Formula, Space group, System, Theory, Result
CoNi₄Cu₅, C2/m, "(100) face, thickness t = 6.2 Å", DFT (PBEsol), density of states within about 0.2 eV of the Fermi energy 1.102 states/eV per atom; electron spin polarization in an energy window around EF -63.57 %; largest single-site spin moment (m_max) 1.766 μB
BaZnIn₃, I4mm, -, HSE06 hybrid DFT, density of states within about 0.2 eV of the Fermi energy 0.287 states/eV per atom